Calculated properties

formula & space group & system & expt. & theory & remark & result \\
\hline
Ca3Zn & Pm-3m & on the lattice of Ca3Mg & - & PET-OMat-S (machine-learned potential) & - & lowest Γ-point phonon frequency excluding acoustic modes (imaginary reported as negative) 34.45 1/cm \\
In$_{2}$O$_{3}$ & No. 206 & Ni diffusing interstitially, bixbyite, doubly positive, unpaired electrons: 2 & - & hybrid DFT (HSE06) & - & three-dimensional migration energy 1.23 eV \\
Nb$_{3}$Ti$_{3}$Si$_{4}$ & No. 38 & - & - & DFT (r2SCAN) & - & DOS at E$_{F}$ 0.31 per eV per atom \\
ordered Rb$_{0.5}$Li$_{0.5}$MnBr$_{3}$ & No. 15 & - & - & r2SCAN+U+rVV10 & - & average Bader volume per Rb atom 27.3 Å³; average Bader volume per Li atom 3.9 Å³; average Bader volume per Mn atom 15.5 Å³; average Bader volume per Br atom 42.9 Å³ \\
AlTiW$_{2}$Ta$_{4}$ & No. 123 & 1:1 superlattice & - & DFT-PBEsol & - & elastic constant C$_{33}$ 274.0 GPa; elastic constant C$_{44}$ 72.42 GPa; Poisson's ratio ν$_{H}$ in the Hill approximation 0.339; longitudinal acoustic velocity (polycrystalline average) 4.508 km s⁻¹; polycrystalline transverse sound velocity 2.227 km s⁻¹; elastic-constant Debye temperature T$_{D}$ 291.4 K \\
Bi$_{3}$Pd & No. 204 & - & - & r2SCAN+rVV10 & - & average Bader volume per Pd atom 21.3 Å³; average Bader volume per Bi atom 32.1 Å³ \\
Np$_{3}$PaK$_{4}$O$_{12}$ & No. 12 & - & - & DFT (r2SCAN) & - & m$_{e}$* 7.00 m_0 \\
AgZnIrF6 & P-31c & - & - & hybrid DFT (HSE06) & - & calculated min. direct gap 3.56 eV; calculated band-gap energy (incl. SOC) 3.22 eV; calculated minimum direct band gap with spin-orbit coupling 3.22 eV \\
orthorhombic AlGaN$_{2}$(100) [wurtzite (11-20)] with a tetragonal TaO$_{2}$(100) overlayer & - & - & - & r2SCAN+rVV10 & this method failed a lab check: work of separation & W$_{sep}$ 3.03 J m-2 \\
In2Se & P-3m1 & - & In2Se (phase not stated): density 6.17 g/cm³ & r2SCAN+rVV10 & - & theoretical density 6.41 g/cm3; atomization energy per atom 3.05 eV atom⁻¹; density of states at the Fermi level 0.29 per eV per atom \\
InTl$_{4}$Br$_{7}$ & No. 12 & - & - & r2SCAN+rVV10 & - & hole effective mass m$_{h}$* at 6° to the [10−1] axis 0.63 m_0; hole effective mass m$_{h}$* at 17° to the [101] axis 3.7 m_0; m$_{h}$* (∥ b) 4.2 m_0 \\
ScHf2N3 & P-3m1 & - & - & DFT (r2SCAN) & - & calculated band-gap energy (incl. SOC) 0.00 eV \\
CdZn$_{2}$W$_{3}$Ge$_{6}$ & No. 69 & - & - & DFT-PBEsol & - & average DOS within approximately ±0.4 eV of the Fermi level 0.625 states/eV per atom \\
Mn$_{2}$YSi$_{2}$ & No. 139 & at the lattice parameters of ScMn$_{2}$Si$_{2}$ & - & DFT-PBEsol & - & lowest Γ-point phonon frequency excluding acoustic modes (imaginary reported as negative) 193.6 1/cm \\
PtZrSi & No. 62 & hole transport & - & HSE06 + spin-orbit coupling & - & maximum power factor per unit relaxation time (PF/τ) at 300 K 11 ×10¹⁰ W/(m K² s); maximum power factor per unit relaxation time (PF/τ) at 600 K 16 ×10¹⁰ W/(m K² s); maximum power factor per unit relaxation time (PF/τ) at 900 K 14 ×10¹⁰ W/(m K² s) \\
CuC$_{2}$N$_{3}$ & No. 63 & +2% equibiaxial strain in (010), other strain components zero & - & DFT (LDA) & doubtful: it relaxed to a cell whose proportions differ from the given one's by over 8% & lowest Γ-point phonon frequency excluding acoustic modes (imaginary reported as negative) 12.83 1/cm \\